Calculations on Hf2ZrNiPd3As4 (space group Pm, no. 6) with DFT (r2SCAN) yield an orbital-resolved DOS at E_F for Hf 5d (eV⁻¹ per Hf atom) of 0.15, an orbital-resolved DOS at E_F for Zr 4d (eV⁻¹ per Zr atom) of 0.12, an orbital-resolved DOS at E_F for Ni 3d (eV⁻¹ per Ni atom) of 0.13, an orbital-resolved DOS at E_F for Pd 4d (eV⁻¹ per Pd atom) of 0.052, an orbital-resolved DOS at E_F for As 4s (eV⁻¹ per As atom) of 0.003 and an orbital-resolved DOS at E_F for As 4p (eV⁻¹ per As atom) of 0.053.
With DFT (r2SCAN), we obtain for Sc3Au2In (space group P-3m1, no. 164) an orbital-resolved DOS at E_F for Sc 3d (eV⁻¹ per Sc atom) of 0.93, an orbital-resolved DOS at E_F for Au 5d (eV⁻¹ per Au atom) of 0.064, an orbital-resolved DOS at E_F for In 5s (eV⁻¹ per In atom) of 0.016 and an orbital-resolved DOS at E_F for In 5p (eV⁻¹ per In atom) of 0.16.
Calculations on BaAg2IrBr8 (space group P-1, no. 2) with r2SCAN+rVV10 yield an orbital-resolved DOS at E_F for Ag 4d (eV⁻¹ per Ag atom) of 0.68, an orbital-resolved DOS at E_F for Ba 5d (eV⁻¹ per Ba atom) of 0.012, an orbital-resolved DOS at E_F for Ir 5d (eV⁻¹ per Ir atom) of 1.14 and an orbital-resolved DOS at E_F for Br 4p (eV⁻¹ per Br atom) of 0.51.
Calculations on Mg6NiPt5 (space group Cmmm, no. 65) with DFT (r2SCAN) yield an orbital-resolved DOS at E_F for Ni 3d (eV⁻¹ per Ni atom) of 0.31 and an orbital-resolved DOS at E_F for Pt 5d (eV⁻¹ per Pt atom) of 0.10.